monoclinic Ba<sub>2</sub>ZrTaS<sub>6</sub> (No. 14); r²SCAN; resistivity times mean free path along worst axis 32.9 ×10⁻¹⁶ Ω m²
tetragonal CaMnRhSi<sub>2</sub> (No. 119); r²SCAN; resistivity times mean free path along worst axis 22.0 ×10⁻¹⁶ Ω m²; spin polarisation of current 36 %
hexagonal YCuPb (No. 186); r²SCAN; resistivity times mean free path along worst axis 138 ×10⁻¹⁶ Ω m²
monoclinic Y<sub>6</sub>SiTe<sub>5</sub> (No. 12); r2SCAN+rVV10; resistivity times mean free path along worst axis 26.3 ×10⁻¹⁶ Ω m²
rhombohedral ZrRh<sub>4</sub>Al<sub>3</sub> (No. 166); r²SCAN; resistivity times mean free path along worst axis 24.7 ×10⁻¹⁶ Ω m²
AgZn3 (P63/mmc); r²SCAN; resistivity times mean free path along worst axis 10.4 ×10⁻¹⁶ Ω m²
Sc5RuRh4 (P4/mmm); r²SCAN; resistivity times mean free path along worst axis 21.5 ×10⁻¹⁶ Ω m²
BaPdIn (Pbcm); r²SCAN; resistivity times mean free path along worst axis 94.8 ×10⁻¹⁶ Ω m²
tetragonal Ti<sub>3</sub>Fe<sub>2</sub>Ga (No. 123); r²SCAN; resistivity times mean free path along worst axis 78.8 ×10⁻¹⁶ Ω m²
rhombohedral Sc<sub>4</sub>Rh<sub>2</sub>Pt (No. 166); r²SCAN; resistivity times mean free path along worst axis 15.1 ×10⁻¹⁶ Ω m²
Hf2TiNi2Pt2As4 (Pm); r²SCAN; resistivity times mean free path along worst axis 188 ×10⁻¹⁶ Ω m²
tetragonal MoAgZn<sub>2</sub> (No. 123); r²SCAN; resistivity times mean free path along worst axis 14.0 ×10⁻¹⁶ Ω m²
NaCa2OsO6 (P21/c); r²SCAN; resistivity times mean free path along worst axis 387 ×10⁻¹⁶ Ω m²; spin polarisation of current 100 %
tetragonal HfVSn (No. 129); r²SCAN; resistivity times mean free path along worst axis 50.5 ×10⁻¹⁶ Ω m²
orthorhombic AcMg<sub>2</sub>Au (No. 63); r²SCAN; resistivity times mean free path along worst axis 24.8 ×10⁻¹⁶ Ω m²
LaYCo17 (R3m); r²SCAN; resistivity times mean free path along worst axis 19.1 ×10⁻¹⁶ Ω m²; spin polarisation of current 83 %